HSE06 hybrid DFT run on Sr4Pd5PtP6 (Immm) finished: calculated band gap including spin-orbit coupling = 0.00 eV
r2SCAN meta-GGA run on LaFeGeH (P4/nmm), neutral La vacancy finished: M_tot(with vacancy) − M_tot(pristine) = 0.00 Bohr magnetons
r2SCAN meta-GGA run on FeSiB (Cmcm) finished: rigidity modulus = 89 GPa, Young modulus = 225 GPa
r2SCAN meta-GGA run on rhombohedral KCdAsO₄ (R3̄) finished: energy separation between the two highest valence bands = 0.00 eV